Calculations on CrPt5 (P4/mmm) with DFT-LDA (remark: doubtful: the cells may differ in a second way, such as a distortion that only some of them made, so their differences needn't come from the stated change) yield a magnetic moment of 0.00 μB/formula unit.

With r²SCAN, we obtain for hexagonal In2RuZr6 (P-62m) a magnetic moment of 0.58 μB/formula unit.

Calculations on tetragonal GaPt4Ni3 (I4/mmm) with r²SCAN yield a magnetic moment of 3.40 μB/formula unit.

With r²SCAN, we obtain for CaEu2H6 (P-62m) a magnetic moment of 14.00 μB/formula unit.

Calculations on monoclinic double perovskite NiSr2TeO6 with r²SCAN (remark: other calculations of this phase find no net moment) yield a magnetic moment of 2.0 μB/formula unit.

Calculations on GdIrB4 (Cmmm) with r²SCAN yield a magnetic moment of 0.00 μB/formula unit.

Calculations on orthorhombic TcSrO3 (Cmc21) with r²SCAN yield a magnetic moment of 0.00 μB/formula unit.

Calculations on hexagonal OsW2N (P63/mmc) with r²SCAN yield a magnetic moment of 0.00 μB/formula unit.

With r²SCAN, we obtain for orthorhombic CuCaO2 (Pmmn) (remark: another spin order may be lower) a magnetic moment of 1.0 μB/formula unit.

With HSE06+D3, we obtain for monoclinic YOAt (C2/m) a magnetic moment of 0.00 μB/formula unit.

Calculations on FeCu4Se2S2 (Fmm2) with GGA-PBEsol (remark: another spin order may be lower) yield a magnetic moment of 4.00 μB/formula unit.

With GGA-PBEsol, we obtain for trigonal Cu2Pt3Co (P3m1) (remark: another spin order may be lower) a magnetic moment of 2.26 μB/formula unit.

Calculations on trigonal Ag2CaSe2 (P-3m1) with r2SCANh yield a magnetic moment of 0.00 μB/formula unit.

Calculations on trigonal Ti2Mg2C (P-3m1) with r²SCAN yield a magnetic moment of 0.00 μB/formula unit.

Calculations on thenardite (Na2SO4) (Fddd) with GGA-PBE yield a magnetic moment of 0.00 μB/formula unit.

With vdW-DF-C09, we obtain for tetragonal CoIr2Mn (P4/mmm) a magnetic moment of 1.89 μB/formula unit.